Calculated properties

RhPt$_2$Ge$_2$ in P$\bar{3}$m1, no. 164 by DFT-r2SCAN (remark: without LO-TO splitting) -> highest phonon wavenumber at q = 0 (without LO–TO splitting) 232 cm⁻¹
CrRh in Pmma, no. 51 by DFT-PBEsol (remark: without LO-TO splitting) -> highest phonon wavenumber at q = 0 (without LO–TO splitting) 265 cm⁻¹
HfZr2Cu in P4/mmm by DFT-PBEsol (remark: without LO-TO splitting) -> highest phonon wavenumber at q = 0 (without LO–TO splitting) 181 cm⁻¹
Cs5F4Cl in C2/m by PET-MAD-S 1.6 (machine-learned potential) (remark: without LO-TO splitting) -> highest phonon wavenumber at q = 0 (without LO–TO splitting) 204 cm⁻¹
CuCoO3 in R-3 by r2SCAN+U (remark: without LO-TO splitting) -> highest phonon wavenumber at q = 0 (without LO–TO splitting) 631 cm⁻¹
InNi$_2$Si$_2$ in I4/mmm, no. 139 by PET-OMat-S (machine-learned potential) (remark: without LO-TO splitting) -> highest phonon wavenumber at q = 0 (without LO–TO splitting) 447 cm⁻¹
Rb$_2$LiAgBr$_2$Cl$_2$ in Pmm2, no. 25 by PET-OMat-S (machine-learned potential) (remark: without LO-TO splitting) -> highest phonon wavenumber at q = 0 (without LO–TO splitting) 275 cm⁻¹
chalcophanite (ZnMn$_3$O$_7$·3H$_2$O) by r2SCAN+U+rVV10 (remark: without LO-TO splitting) -> highest phonon wavenumber at q = 0 (without LO–TO splitting) 3580 cm⁻¹